DFT results

Zr₆Ir₅Cu (Immm); r2SCAN; width of the hyperbolic region 0.00 eV; average interband contribution to Im(ε) in the 800–2500 nm range 37
Li₂ScHfPd₂In₂ (P-4m2); r2SCAN; width of the hyperbolic region 0.00 eV; average interband contribution to Im(ε) in the 800–2500 nm range 4.0
CaLaPt2Zn2 (P-3m1); r2SCAN; width of the hyperbolic region 0.00 eV; average interband contribution to Im(ε) in the 800–2500 nm range 30
Cu₅ZnAl₂ (I4/mmm); r2SCAN; width of the hyperbolic region 0.00 eV; average interband contribution to Im(ε) in the 800–2500 nm range 18
TiWN2 (P4/mmm); r2SCAN; width of the hyperbolic region 0.00 eV; average interband contribution to Im(ε) in the 800–2500 nm range 37
La2Pt3GaSn4 (P-4m2); r2SCAN; width of the hyperbolic region 0.00 eV; average interband contribution to Im(ε) in the 800–2500 nm range 27
SrPtSb (P6₃/mmc); r2SCAN+rVV10; width of the hyperbolic region 0.31 eV; average interband contribution to Im(ε) in the 800–2500 nm range 12
V2Rh6Pt (C2/m); r2SCAN; width of the hyperbolic region 0.00 eV; average interband contribution to Im(ε) in the 800–2500 nm range 100
La₅Ni₂Ga (I4/mcm); r2SCAN; width of the hyperbolic region 0.00 eV; average interband contribution to Im(ε) in the 800–2500 nm range 57
LuNiAl2 (Cmcm); r2SCAN; width of the hyperbolic region 0.00 eV; average interband contribution to Im(ε) in the 800–2500 nm range 28
SrCaGaGe (Amm2); r2SCAN; width of the hyperbolic region 0.45 eV; average interband contribution to Im(ε) in the 800–2500 nm range 8.1
SrRhPdAl5 (Imm2); r2SCAN; width of the hyperbolic region 0.00 eV; average interband contribution to Im(ε) in the 800–2500 nm range 38
Ta₃NbAu (P-1); r2SCAN; width of the hyperbolic region 0.00 eV; average interband contribution to Im(ε) in the 800–2500 nm range 68
CaMgBi2 (P4/nmm); r2SCAN+rVV10; width of the hyperbolic region 1.23 eV; average interband contribution to Im(ε) in the 800–2500 nm range 2.7
TaCu₃Zn₂ (P4/mmm); r2SCAN; width of the hyperbolic region 0.00 eV; average interband contribution to Im(ε) in the 800–2500 nm range 46
Sr₂Au₄Zn₃Si (P-4m2); r2SCAN; width of the hyperbolic region 0.00 eV; average interband contribution to Im(ε) in the 800–2500 nm range 47
Zr₅Al₃C (P6₃/mcm); r2SCAN; width of the hyperbolic region 0.00 eV; average interband contribution to Im(ε) in the 800–2500 nm range 31
Ca3Ag4Si2 (C2/m); r2SCAN; width of the hyperbolic region 0.00 eV; average interband contribution to Im(ε) in the 800–2500 nm range 26
DyNi₄Si (Cmmm); r2SCAN; width of the hyperbolic region 0.00 eV; average interband contribution to Im(ε) in the 800–2500 nm range 48
Sr2Cu3Zn2 (C2/m); r2SCAN; width of the hyperbolic region 0.00 eV; average interband contribution to Im(ε) in the 800–2500 nm range 32
SrNiPdSi₂ (I-4m2); r2SCAN; width of the hyperbolic region 0.00 eV; average interband contribution to Im(ε) in the 800–2500 nm range 22
Y2Cu3AuGa4 (P-4m2); r2SCAN; width of the hyperbolic region 0.00 eV; average interband contribution to Im(ε) in the 800–2500 nm range 28
Ba₃Mg₂Ag₂Au₄ (P-3m1); r2SCAN; width of the hyperbolic region 0.00 eV; average interband contribution to Im(ε) in the 800–2500 nm range 26
MgHfNb₂N₄ (P2/m); r2SCAN; width of the hyperbolic region 0.65 eV; average interband contribution to Im(ε) in the 800–2500 nm range 17
La₃Mg₃PdAu₂ (P-62m); r2SCAN; width of the hyperbolic region 0.00 eV; average interband contribution to Im(ε) in the 800–2500 nm range 36
Mg₃Ga₉Al₂ (Immm); r2SCAN; width of the hyperbolic region 0.00 eV; average interband contribution to Im(ε) in the 800–2500 nm range 76
CuIn₂ (Fddd); r2SCAN; width of the hyperbolic region 0.00 eV; average interband contribution to Im(ε) in the 800–2500 nm range 66
Y8CoIr2 (C2/m); r2SCAN; width of the hyperbolic region 0.00 eV; average interband contribution to Im(ε) in the 800–2500 nm range 33
La4Pd3Ge (Pmm2); r2SCAN; width of the hyperbolic region 0.00 eV; average interband contribution to Im(ε) in the 800–2500 nm range 30
LaRhAl₃ (I4mm); r2SCAN; width of the hyperbolic region 0.00 eV; average interband contribution to Im(ε) in the 800–2500 nm range 43
Sr4Zn3 (R-3m); r2SCAN; width of the hyperbolic region 0.00 eV; average interband contribution to Im(ε) in the 800–2500 nm range 40
SrPd₃Zn₉ (C2/m); r2SCAN; width of the hyperbolic region 0.00 eV; average interband contribution to Im(ε) in the 800–2500 nm range 58